Calculated properties

crystal & symmetry & method & result \\
\hline
Hf$_{23}$PaScSi$_{7}$O$_{64}$ & P$\bar{4}$2m & r2SCAN meta-GGA & volume of the conventional unit cell (96 atoms) 1025 Å³; volume per atom 10.68 Å³ \\
MgLa$_{2}$BaO$_{5}$ & Immm & HSE06 hybrid DFT & cell volume 278.6 Å³; number of atoms in the cell 18 \\
Co4NiPt & Amm2 & r2SCAN meta-GGA & volume of the conventional unit cell (12 atoms) 138.5 Å³ \\
Al$_{2}$In$_{3}$N$_{5}$ & Imm2 & DFT (PBEsol) & cell volume V (20 atoms) 265.1 Å³ \\
MgCd$_{4}$SeTe$_{4}$ & I$\bar{4}$m2 & DFT-LDA & unit cell volume (20 atoms) 635.4 Å³ \\
Sr2AgAu & Amm2 & r2SCAN meta-GGA & cell volume 243.4 Å³; number of atoms in the cell 8 \\
Zr$_{2}$TiHfSi$_{4}$O$_{16}$ & C2 & MACE-MPA-0 (machine-learned potential) & cell volume V 474.6 Å³; number of atoms in the cell 48; volume per atom 9.887 Å³ \\
HfTi2AuN & P4/mmm & r2SCAN meta-GGA & unit cell volume (Z = 1) 74.90 Å³ \\
SnZn$_{2}$S$_{4}$ & I$\bar{4}$2m & r2SCAN meta-GGA & cell volume 315.6 Å³; number of atoms in the cell 14 \\
FeVRbO$_{6}$ & Imma & DFT-LDA & volume of the unit cell 445.1 Å³; number of atoms in the cell 36 \\
Ti$_{4}$LaPb$_{2}$NaO$_{12}$ & P$\bar{4}$2m & DFT (PBE) & cell volume (Z = 1) 243.3 Å³ \\
Pb$_{2}$Cd$_{4}$S$_{3}$Se$_{3}$ & P3m1 & r2SCAN meta-GGA & cell volume (12 atoms) 362.9 Å³; volume per atom 30.24 Å³ \\
NdTlO$_{3}$ & Ibca & r2SCAN meta-GGA & cell volume V 1297 Å³; number of atoms in the cell 80 \\
NbOSe & P6$_{3}$mc & DFT-LDA & unit cell volume (Z = 2) 97.52 Å³ \\
Hg$_{2}$RbF$_{3}$ & P4/mmm & HSE06 hybrid DFT & unit cell volume (6 atoms) 133.9 Å³ \\
GaAg$_{2}$ZnLa$_{4}$ & R$\bar{3}$m & r2SCAN meta-GGA & unit cell volume (hexagonal axes) 657.0 Å³; number of atoms in the cell 24; volume per atom 27.38 Å³ \\